CrRh6Sn (space group P4/mmm) by PET-OMat-S (machine-learned potential) → unit cell volume (Z = 1) 115.6 Å³, volume per atom 14.45 Å³
ScInSn (space group Cmcm) by DFT (r2SCAN) → cell volume (12 atoms) 279.1 Å³
Fe5Ag3PtNi (space group Pmm2) by DFT (PBEsol) → unit cell volume (Z = 1) 134.0 Å³
IrRh2Sn (space group I4/mmm) by PET-MAD-S 1.6 (machine-learned potential) → conventional cell volume (8 atoms) 120.9 Å³, volume per atom 15.12 Å³